First-principles data

r²SCAN+U predicts that Rb4Cu3HgF12 (Im-3m) has a magnetization M of 0.1 μ_B/atom.
r2SCAN meta-GGA predicts that the (10-11) surface of Be19SiS19 (P3) has a surface energy σ of 0.9 J/m².
r²SCAN+U predicts that Na₃MoF₇ (Cm) has an onset of opposite-spin states below the top of the valence band of 2.13 eV and a CBM offset between the two spin channels of 0.81 eV.
r²SCAN+rVV10 gives R-3m GeSb2Te4(0001) on F-43m InAs(111)A a work of separation per unit area of 0.40 J/m² and a shortest distance across the interface of 3.14 Å.
r2SCAN meta-GGA gives Sr₂Pd₆Ge (P3̄m1) an imaginary part of the interband dielectric function at 0.5 eV of 31, an imaginary part of the interband dielectric function at 0.75 eV of 32, an imaginary part of the interband dielectric function at 1 eV of 33, an imaginary part of the interband dielectric function at 1.25 eV of 19, an imaginary part of the interband dielectric function at 1.5 eV of 17 and an imaginary part of the interband dielectric function at 2 eV of 16.
r2SCAN meta-GGA predicts that Ba₂FeLi (R3m) (remark: not the ground state) has a largest on-site spin moment of 3.188 μB.
r²SCAN+U predicts that MgNiF₄ (I4₁md) has a main component Vzz of the EFG tensor at Mg of 0.62 ×10²¹ V/m², an electric field gradient asymmetry η at the magnesium nucleus of 0.29, a magnitude of CQ(Mg) of 2.97 MHz, a position of the highest-frequency peak in the magnesium NQR spectrum of 0.877 MHz, a main component Vzz of the EFG tensor at Ni of -1.06 ×10²¹ V/m² and an electric field gradient asymmetry η at the nickel nucleus of 0.11.
r2SCAN meta-GGA predicts that Pd₇InSb₂As₂ (I4/mmm) has an enthalpy of formation of -0.4 eV atom⁻¹.
r²SCAN+U+rVV10 gives Cs₂RbCr₂Cl₇ (I4/mmm) a magnetization M of 0.7 μ_B/atom.
DFT (PBEsol) predicts that Cu₃TaS₂Te₂ (Cmm2) (+1.5% uniaxial strain along [010]) has a static εr of 9.
DD-RSH-CAM predicts that an oxygen vacancy in witherite (BaCO₃) (Pnma) (site 8d at 0.08 0.04 0.82) has a (2+/+) defect level above the top of the valence band of 3.45 eV, a (2+/+) defect level below the bottom of the conduction band of 5.65 eV, a (+/0) defect level above the top of the valence band of 4.57 eV, a (+/0) defect level below the bottom of the conduction band of 4.53 eV, a (0/-) defect level above the top of the valence band of 8.12 eV and a (0/-) defect level below the bottom of the conduction band of 0.98 eV.
r2SCAN meta-GGA gives SrAl₂S₄ (Fddd) an enthalpy of formation of -1.7 eV atom⁻¹.
r2SCAN meta-GGA gives Sr2MgPtO6 (Fm-3m) an imaginary part of the interband dielectric function at 0.5 eV of 29, an imaginary part of the interband dielectric function at 0.75 eV of 11, an imaginary part of the interband dielectric function at 1 eV of 0.97, an imaginary part of the interband dielectric function at 1.25 eV of 1.2, an imaginary part of the interband dielectric function at 1.5 eV of 2.3 and an imaginary part of the interband dielectric function at 2 eV of 2.3.
r2SCAN meta-GGA gives Ti2CuN (Cmcm) (remark: metallic, and in good metals electrons carry most of the heat) a ratio of bulk to shear moduli (K/G) of 1.97, a longitudinal wave speed cL of 7.13 km/s, a speed of sound (transverse waves) of 3.92 km/s, a vm of 4.37 km/s, a Debye temperature of 568 K and a glass limit of κ_lat of 1.6 W m-1 K-1.
DFT-LDA gives a neutral aluminum vacancy (site 1 of 3) in Ti₄AgAl₅ (P4/mmm) (40-atom cell, from the pure elements) (remark: doubtful: it includes the strain energy of another functional's geometry) a defect formation energy of 2.9 eV.
r2SCAN meta-GGA predicts that RbZnPuF₆ (Imma) has an energy above the convex hull of 83 meV/atom, a cohesive energy per atom of 4.54 eV atom⁻¹, a density of 5.77 g cm⁻³ and a ΔEf with SOC of -3.330 eV atom⁻¹.